According to r²SCAN, NaLi3(SO4)2 [P21] has a volume per atom of 12.6 Å³ per atom. According to PBE+U, PtCoO2 [R-3m] ((0001) biaxial strain, ε = +3%) has an E_strained − E_unstrained of 21.91 meV atom⁻¹ and an average in-plane stress (σ_xx + σ_yy)/2 (tensile > 0) of 10.95 GPa.